[DFT (r2SCAN)] hexagonal YNi3Cu2 [P6/mmm, hexagonal], +0.75% biaxial strain in the (0001) plane: strain along the (0001) plane normal = -0.517 %
[DFT (r2SCAN)] rhombohedral Pb3SnSe4 [R-3m, rhombohedral], -3% biaxial strain in the (0001) plane: strain along the (0001) plane normal = 3.054 %